{"formula": "pyrite-type SnN2", "xc": "DFT-HSE06", "computed bandgap energy [eV]": 2.37}
{"formula": "Ti2WZn", "sg": "Fm-3m", "xc": "PBEsol+DMFT", "computed bandgap energy [eV]": 0.00}
{"formula": "Cs2AgI", "sg": "P4/mmm", "xc": "TPSS", "computed bandgap energy [eV]": 0.93}
{"formula": "SbGaSe2Te", "sg": "Cm", "xc": "HSE06+D3(BJ)", "computed bandgap energy [eV]": 0.43}